Formula	Symmetry	Theory	Remark	Result
ZrNbSn₂Sb₂	P4mm, tetragonal	PET-OMat-S (machine-learned potential)	-	unit cell volume (6 atoms) 139.3 Å³
Pd₄Cu₅	Immm, orthorhombic	PET-MAD-S 1.6 (machine-learned potential)	-	unit-cell volume 236.5 Å³; number of atoms in the cell 18; volume per atom 13.14 Å³
LaNi₂As₂	Fmmm, orthorhombic	PET-OMat-S (machine-learned potential)	-	unit cell volume (Z = 4) 348.2 Å³
chromium dichloride (CrCl₂)	Pnn2, orthorhombic	SevenNet-l3i5 (machine-learned potential)	doubtful: it relaxed to a cell whose proportions differ from the given one's by over 8%	cell volume 147.2 Å³; number of formula units Z 2; volume per atom 24.53 Å³
Hg₄ZnSe₅	R3m, rhombohedral	Stillinger-Weber (force field)	-	conventional cell volume (hexagonal axes) 807.6 Å³; number of formula units Z 3; volume per atom 26.92 Å³
Sr₂ZrRuO₆	I4/m, tetragonal	SevenNet-0 (machine-learned potential)	-	volume of the conventional unit cell 269.3 Å³; number of formula units Z 2
CsKAuBi	Ama2, orthorhombic	DFT (LDA)	-	volume of the unit cell 586.5 Å³; number of atoms in the cell 16
ScCuSe₂	R3̄m, rhombohedral	DFT-PBEsol	-	unit cell volume (hexagonal axes) 292.2 Å³; number of atoms in the cell 12
DyHS	P6̄m2, hexagonal	r²SCAN+rVV10	-	unit cell volume 44.55 Å³; number of formula units Z 1
molybdenum(V) fluoride (MoF₅)	C2/m, monoclinic	revPBE+D3	D3 may have made this false	unit cell volume 745.0 Å³; number of formula units Z 8
Cd₄As₂I₃	Pa3̄, cubic	DFT (LDA)	-	unit cell volume (Z = 8) 2086 Å³
As₄Se₄Br₃Cl	Cm, monoclinic	PET-MAD-S 1.6+D3(BJ) (machine-learned potential)	-	unit cell volume 604.8 Å³; number of formula units Z 2; volume per atom 25.20 Å³